DFT results

Within r²SCAN, La$_2$RhIrAs$_2$O$_2$ (P-4m2, #115) (remark: metallic, and in good metals electrons carry most of the heat) is found to have a ratio of bulk to shear moduli (K/G) of 2.03, a longitudinal wave velocity of 4.49 km s⁻¹, a transverse elastic wave velocity v$_t$ of 2.45 km s⁻¹, an average sound velocity of 2.73 km s⁻¹, a Debye temperature (Θ$_D$) of 309 K and a minimum lattice contribution to the thermal conductivity of 0.76 W/m-K. Co$_2$Rh (Cm, #8) was studied in r²SCAN (remark: metallic, and in good metals electrons carry most of the heat), where its ratio of bulk to shear moduli (K/G) equals 2.42, its longitudinal wave velocity equals 5.88 km s⁻¹, its transverse elastic wave velocity v$_t$ equals 3.04 km s⁻¹, its average sound velocity equals 3.40 km s⁻¹, its Debye temperature (Θ$_D$) equals 442 K and its minimum lattice contribution to the thermal conductivity equals 1.3 W/m-K. Within r²SCAN, LaPt2In3 (P6/mmm) (remark: metallic, and in good metals electrons carry most of the heat) is found to have a ratio of bulk to shear moduli (K/G) of 2.54, a longitudinal wave velocity of 3.84 km s⁻¹, a transverse elastic wave velocity v$_t$ of 1.95 km s⁻¹, an average sound velocity of 2.19 km s⁻¹, a Debye temperature (Θ$_D$) of 232 K and a minimum lattice contribution to the thermal conductivity of 0.55 W/m-K. Within r²SCAN, Dy2O2(SO4) (C2/c) is found to have a ratio of bulk to shear moduli (K/G) of 2.50, a longitudinal wave velocity of 5.43 km s⁻¹, a transverse elastic wave velocity v$_t$ of 2.77 km s⁻¹, an average sound velocity of 3.11 km s⁻¹, a Debye temperature (Θ$_D$) of 408 K and a minimum lattice contribution to the thermal conductivity of 1.2 W/m-K. rubidium germanium bromide (RbGeBr$_3$) (R3m, #160) was studied in r2SCAN+rVV10, where its ratio of bulk to shear moduli (K/G) equals 1.54, its longitudinal wave velocity equals 2.60 km s⁻¹, its transverse elastic wave velocity v$_t$ equals 1.53 km s⁻¹, its average sound velocity equals 1.70 km s⁻¹, its Debye temperature (Θ$_D$) equals 157 K and its minimum lattice contribution to the thermal conductivity equals 0.30 W/m-K. Within r²SCAN, CoNi3 (P4/mmm) (remark: metallic, and in good metals electrons carry most of the heat) is found to have a ratio of bulk to shear moduli (K/G) of 2.17, a longitudinal wave velocity of 6.22 km s⁻¹, a transverse elastic wave velocity v$_t$ of 3.32 km s⁻¹, an average sound velocity of 3.71 km s⁻¹, a Debye temperature (Θ$_D$) of 504 K and a minimum lattice contribution to the thermal conductivity of 1.5 W/m-K. Within r²SCAN, Ba$_3$Al$_2$ZrO$_8$ (P-3m1, #164) is found to have a ratio of bulk to shear moduli (K/G) of 1.84, a longitudinal wave velocity of 5.96 km s⁻¹, a transverse elastic wave velocity v$_t$ of 3.35 km s⁻¹, an average sound velocity of 3.73 km s⁻¹, a Debye temperature (Θ$_D$) of 448 K and a minimum lattice contribution to the thermal conductivity of 1.1 W/m-K. Within r²SCAN, YHfCu (Cmcm) (remark: metallic, and in good metals electrons carry most of the heat) is found to have a ratio of bulk to shear moduli (K/G) of 1.91, a longitudinal wave velocity of 4.07 km s⁻¹, a transverse elastic wave velocity v$_t$ of 2.26 km s⁻¹, an average sound velocity of 2.52 km s⁻¹, a Debye temperature (Θ$_D$) of 270 K and a minimum lattice contribution to the thermal conductivity of 0.62 W/m-K. TiCuAu$_4$ (Pmmm, #47) was studied in r²SCAN (remark: metallic, and in good metals electrons carry most of the heat), where its ratio of bulk to shear moduli (K/G) equals 4.46, its longitudinal wave velocity equals 3.61 km s⁻¹, its transverse elastic wave velocity v$_t$ equals 1.50 km s⁻¹, its average sound velocity equals 1.70 km s⁻¹, its Debye temperature (Θ$_D$) equals 199 K and its minimum lattice contribution to the thermal conductivity equals 0.57 W/m-K. U2RuGa8 (P4/mmm) was studied in r²SCAN (remark: metallic, and in good metals electrons carry most of the heat), where its ratio of bulk to shear moduli (K/G) equals 1.49, its longitudinal wave velocity equals 4.54 km s⁻¹, its transverse elastic wave velocity v$_t$ equals 2.70 km s⁻¹, its average sound velocity equals 2.99 km s⁻¹, its Debye temperature (Θ$_D$) equals 336 K and its minimum lattice contribution to the thermal conductivity equals 0.79 W/m-K. Within r2SCAN+rVV10, Ca$_6$ZrSe$_8$ (Fm-3m, #225) is found to have a ratio of bulk to shear moduli (K/G) of 1.48, a longitudinal wave velocity of 4.78 km s⁻¹, a transverse elastic wave velocity v$_t$ of 2.85 km s⁻¹, an average sound velocity of 3.16 km s⁻¹, a Debye temperature (Θ$_D$) of 314 K and a minimum lattice contribution to the thermal conductivity of 0.65 W/m-K. Ba$_3$SrY$_8$Cu$_4$O$_{20}$ (Pm, #6) was studied in r²SCAN, where its ratio of bulk to shear moduli (K/G) equals 1.94, its longitudinal wave velocity equals 6.08 km s⁻¹, its transverse elastic wave velocity v$_t$ equals 3.36 km s⁻¹, its average sound velocity equals 3.75 km s⁻¹, its Debye temperature (Θ$_D$) equals 468 K and its minimum lattice contribution to the thermal conductivity equals 1.3 W/m-K. SrLaCuGaO5 (Cc) was studied in r²SCAN, where its ratio of bulk to shear moduli (K/G) equals 2.18, its longitudinal wave velocity equals 5.70 km s⁻¹, its transverse elastic wave velocity v$_t$ equals 3.04 km s⁻¹, its average sound velocity equals 3.39 km s⁻¹, its Debye temperature (Θ$_D$) equals 423 K and its minimum lattice contribution to the thermal conductivity equals 1.1 W/m-K. Y$_2$Pd$_9$Zn (P4/mmm, #123) was studied in r²SCAN (remark: metallic, and in good metals electrons carry most of the heat), where its ratio of bulk to shear moduli (K/G) equals 3.18, its longitudinal wave velocity equals 4.49 km s⁻¹, its transverse elastic wave velocity v$_t$ equals 2.12 km s⁻¹, its average sound velocity equals 2.38 km s⁻¹, its Debye temperature (Θ$_D$) equals 280 K and its minimum lattice contribution to the thermal conductivity equals 0.75 W/m-K. sodium oxalate (Na$_2$C$_2$O$_4$) (P2$_1$/c, #14) was studied in r²SCAN, where its ratio of bulk to shear moduli (K/G) equals 2.12, its longitudinal wave velocity equals 5.40 km s⁻¹, its transverse elastic wave velocity v$_t$ equals 2.91 km s⁻¹, its average sound velocity equals 3.24 km s⁻¹, its Debye temperature (Θ$_D$) equals 426 K and its minimum lattice contribution to the thermal conductivity equals 1.2 W/m-K. Within r²SCAN, LaRhCuAl$_2$ (P4/nmm, #129) (remark: metallic, and in good metals electrons carry most of the heat) is found to have a ratio of bulk to shear moduli (K/G) of 2.07, a longitudinal wave velocity of 4.99 km s⁻¹, a transverse elastic wave velocity v$_t$ of 2.70 km s⁻¹, an average sound velocity of 3.02 km s⁻¹, a Debye temperature (Θ$_D$) of 339 K and a minimum lattice contribution to the thermal conductivity of 0.82 W/m-K. Within r²SCAN, SrRh$_2$O$_4$ (Pmmn, #59) is found to have a ratio of bulk to shear moduli (K/G) of 2.62, a longitudinal wave velocity of 5.69 km s⁻¹, a transverse elastic wave velocity v$_t$ of 2.86 km s⁻¹, an average sound velocity of 3.21 km s⁻¹, a Debye temperature (Θ$_D$) of 402 K and a minimum lattice contribution to the thermal conductivity of 1.1 W/m-K. Within r2SCAN+U, Ca2CrF8 (P-1) is found to have a ratio of bulk to shear moduli (K/G) of 2.68, a longitudinal wave velocity of 5.79 km s⁻¹, a transverse elastic wave velocity v$_t$ of 2.89 km s⁻¹, an average sound velocity of 3.24 km s⁻¹, a Debye temperature (Θ$_D$) of 411 K and a minimum lattice contribution to the thermal conductivity of 1.2 W/m-K. CaMnTi$_2$O$_6$ (P4$_2$mc, #105) was studied in r2SCAN+U, where its ratio of bulk to shear moduli (K/G) equals 1.80, its longitudinal wave velocity equals 8.57 km s⁻¹, its transverse elastic wave velocity v$_t$ equals 4.85 km s⁻¹, its average sound velocity equals 5.39 km s⁻¹, its Debye temperature (Θ$_D$) equals 726 K and its minimum lattice contribution to the thermal conductivity equals 2.1 W/m-K. Na(CH$_4$ON$_2$)Cl·H$_2$O (C2, #5) was studied in r2SCAN+rVV10, where its ratio of bulk to shear moduli (K/G) equals 2.37, its longitudinal wave velocity equals 4.34 km s⁻¹, its transverse elastic wave velocity v$_t$ equals 2.26 km s⁻¹, its average sound velocity equals 2.53 km s⁻¹, its Debye temperature (Θ$_D$) equals 341 K and its minimum lattice contribution to the thermal conductivity equals 1.0 W/m-K. Within r²SCAN, 8H-silicon carbide is found to have a ratio of bulk to shear moduli (K/G) of 1.12, a longitudinal wave velocity of 12.4 km s⁻¹, a transverse elastic wave velocity v$_t$ of 7.94 km s⁻¹, an average sound velocity of 8.72 km s⁻¹, a Debye temperature (Θ$_D$) of 1192 K and a minimum lattice contribution to the thermal conductivity of 3.3 W/m-K. As measured, SiC (3C, F-43m) has a Debye temperature of 1200 K. As measured, SiC (phase not stated) has a longitudinal speed of sound of 12.5 km/s (macroscopically isotropic) and a transverse speed of sound of 7.27 km/s (approximate). Y$_3$Cu$_2$Ag$_4$ (C2/m, #12) was studied in r²SCAN (remark: metallic, and in good metals electrons carry most of the heat), where its ratio of bulk to shear moduli (K/G) equals 4.72, its longitudinal wave velocity equals 3.57 km s⁻¹, its transverse elastic wave velocity v$_t$ equals 1.45 km s⁻¹, its average sound velocity equals 1.64 km s⁻¹, its Debye temperature (Θ$_D$) equals 178 K and its minimum lattice contribution to the thermal conductivity equals 0.48 W/m-K. Ba$_2$Zn$_2$O$_2$TeSe (P3m1, #156) was studied in r²SCAN, where its ratio of bulk to shear moduli (K/G) equals 2.10, its longitudinal wave velocity equals 3.91 km s⁻¹, its transverse elastic wave velocity v$_t$ equals 2.11 km s⁻¹, its average sound velocity equals 2.36 km s⁻¹, its Debye temperature (Θ$_D$) equals 242 K and its minimum lattice contribution to the thermal conductivity equals 0.54 W/m-K. RuPtAg (P4/nmm, #129) was studied in r²SCAN (remark: metallic, and in good metals electrons carry most of the heat), where its ratio of bulk to shear moduli (K/G) equals 2.30, its longitudinal wave velocity equals 4.68 km s⁻¹, its transverse elastic wave velocity v$_t$ equals 2.45 km s⁻¹, its average sound velocity equals 2.74 km s⁻¹, its Debye temperature (Θ$_D$) equals 330 K and its minimum lattice contribution to the thermal conductivity equals 0.87 W/m-K.